Simulation summary

crystal, space group, theory, result
calcium tungstate, P2/c, PET-OMat-S (machine-learned potential), volume of the conventional unit cell (Z = 2) 162.4 Å³
VTeSe, P3m1, r2SCAN+rVV10, unit cell volume (3 atoms) 70.08 Å³